Computed values

With MS-PBEl, we obtain for rhombohedral CoPd<sub>5</sub> (R32) (pressurized to 3 GPa) a total magnetic moment per atom of 0.67 μB per atom. With r2SCAN, we obtain for monoclinic Al<sub>3</sub>NiZr (P2<sub>1</sub>/m) a volume-normalized absorption cross section of a small nanosphere in water (400–700 nm) of 12 μm²/μm³ and a volume-normalized absorption cross section of a small nanosphere in water (700–1350 nm) of 5.2 μm²/μm³. With LDA, we obtain for Mg<sub>Zn</sub> in cubic AsNiZn (F-43m) (1/8 substitution) an electronic density of states near the Fermi level (within about 0.4 eV) of 0.427 states/eV per atom. Calculations on hexagonal Ge<sub>3</sub>SSc<sub>5</sub> (P6<sub>3</sub>/mcm) with r2SCAN yield a ħω_p,a of 1.7 eV and a c-axis plasma frequency of 1.8 eV. Calculations on monoclinic AgO<sub>6</sub>PuSr<sub>2</sub> (C2/m) with r²SCAN shifted to the HSE06 gap yield a RI (long-wavelength limit) of 2.42, a clamped-ion dielectric permittivity ε(∞) of 5.87, a 589 nm refractive index of 3.05, a long-wavelength birefringence of 0.146, an optical anisotropy Δn (589 nm) of 0.659 and a photon energy at which the direct absorption coefficient reaches 1 μm⁻¹ of 2.13 eV. With r2SCAN, we obtain for rhombohedral InMg<sub>2</sub>NbO<sub>6</sub> (R3) an elastic stiffness C11 of 293 GPa, an elastic stiffness C12 of 126 GPa, an elastic stiffness C13 of 97.1 GPa, an elastic stiffness C33 of 263 GPa, an elastic stiffness C44 of 78.1 GPa and an elastic stiffness C14 of 10.3 GPa. With r²SCAN with spin–orbit coupling, we obtain for holes in ScNbPt2Sn2 (Pmn21) (remark: The undoped crystal's own electrons and holes change the coefficient by 10 μV/K or more up to 10¹⁸ per cm³ at 600 K and up to 10¹⁹ at 900 K, and the second set's often at heavier doping and lower temperature too. Those values, of which some even have their sign reversed, hang on the gap, and on giving electrons and holes the same relaxation time. HSE06 gives these bands a gap of 0.88 eV) a thermopower at 600 K for a doping level of 1e+18 cm⁻³ of 360 uV/K, a thermopower at 600 K for a doping level of 1e+19 cm⁻³ of 414 uV/K, a thermopower at 600 K for a doping level of 1e+20 cm⁻³ of 223 uV/K and a thermopower at 600 K for a doping level of 1e+21 cm⁻³ of 69 uV/K. Calculations on hexagonal BaCo<sub>3</sub>Ni<sub>2</sub> (P6/mmm) with PBEsol+DMFT yield a largest screened d-shell local moment in the paramagnetic phase of 1.155 μB, a maximum instantaneous local moment of a d shell of 1.668 μB and a quasiparticle mass enhancement factor m*/m<sub>b</sub> of 3.310. Calculations on RbCu3Se2 (P-3m1) with GW (G₀W₀@r²SCAN) yield a calculated lowest direct bandgap of 2.078 eV. With r²SCAN+rVV10 with HSE06 band edges, we obtain for the Bi (0001)/Sc<sub>2</sub>Si<sub>2</sub>O<sub>7</sub> (110) (thortveitite type) interface an electron injection barrier of 2.15 eV. With r2SCAN, we obtain for orthorhombic In<sub>2</sub>RhS<sub>4</sub> (Imma) (temperature: 600 K) a heat-carrier mean free path (median) of 26 nm, a median group velocity v<sub>g</sub> of the heat carriers of 2.1 km s⁻¹ and a κ-weighted median phonon relaxation time of 10 ps. With r2SCAN, we obtain for rhombohedral Mg<sub>3</sub>Ni<sub>2</sub> (R-3) a wavelength of the dip in reflectivity of 510 nm and a reflectance at the dip of 53 %. With HSE06 with spin–orbit coupling, we obtain for Heusler Ru<sub>2</sub>SiTi an intrinsic carrier concentration at 600 K of 4e+16 per cm³ and an intrinsic carrier concentration at 900 K of 8.1e+17 per cm³. Calculations on triclinic Cr<sub>10</sub>MoW (P-1) with HISS yield a calculated band gap of 0.00 eV. With r²SCAN+rVV10, we obtain for rhombohedral AsLa<sub>8</sub>S<sub>3</sub>Te<sub>4</sub> (R-3m) a number of electrons in occupied 5d states per La atom of 2.1, a number of electrons in occupied 4f states per La atom of 0.2, a La 4f-band center vs. E<sub>F</sub> (occupied states) of -2.27 eV, a number of electrons in occupied 4s states per As atom of 1.4, an As 4s-band center vs. E<sub>F</sub> (occupied states) of -10.67 eV and a number of electrons in occupied 4p states per As atom of 3.7. Calculations on monoclinic GaIn<sub>3</sub>Se<sub>3</sub>Te (Pm) (Pm ordered phase, 28% dissimilar pairs) with r²SCANh (remark: doubtful: it includes the strain energy of another functional's geometry) yield an energy per atom referenced to the Pm-ordered phase with 39% unlike pairs of 0.690 meV atom⁻¹.